{"formula": "Na3Cr2H9", "sg": "#164", "xc": "r2SCAN", "remark": "has imaginary modes; without LO-TO splitting", "highest-frequency Γ mode without LO–TO splitting [cm⁻¹]": 1890}
{"formula": "ordered Hf0.5Zr0.5S3", "sg": "#6", "case": "at a temperature of 300 K", "xc": "r²SCAN+rVV10", "median speed of the phonons responsible for heat conduction along the hardest heat-flow direction [km s⁻¹]": 1.6, "κ-weighted median phonon lifetime for transport along the least conductive direction [ps]": 85}
{"formula": "FeCoAlB2", "sg": "#38", "xc": "r2SCAN", "zz component of the Fe electric-field-gradient tensor in its principal axis system [×10²¹ V/m²]": -0.85, "asymmetry parameter of the electric field gradient at Fe": 0.68, "zz component of the Co electric-field-gradient tensor in its principal axis system [×10²¹ V/m²]": 7.92, "asymmetry parameter of the electric field gradient at Co": 0.72, "Co NQCC (absolute value) [MHz]": 80.4, "highest Co NQR frequency [MHz]": 16.3}
{"formula": "BaSrZnP2", "sg": "#36", "case": "electrons", "xc": "r²SCAN+SOC", "remark": "The undoped crystal's own electrons and holes change the coefficient by 10 μV/K or more up to 10¹⁸ per cm³ at 900 K, and the second set's often at heavier doping and lower temperature too. Those values hang on the gap, and on giving electrons and holes the same relaxation time. r2SCAN usually makes a gap too narrow. HSE06 gives these bands a gap of 1.28 eV", "absolute Seebeck coefficient S(T = 900 K) at doping level N = 1e+18 cm⁻³ [uV/K]": -529, "absolute Seebeck coefficient S(T = 900 K) at doping level N = 1e+19 cm⁻³ [uV/K]": -363, "absolute Seebeck coefficient S(T = 900 K) at doping level N = 1e+20 cm⁻³ [uV/K]": -182, "absolute Seebeck coefficient S(T = 900 K) at doping level N = 1e+21 cm⁻³ [uV/K]": -70}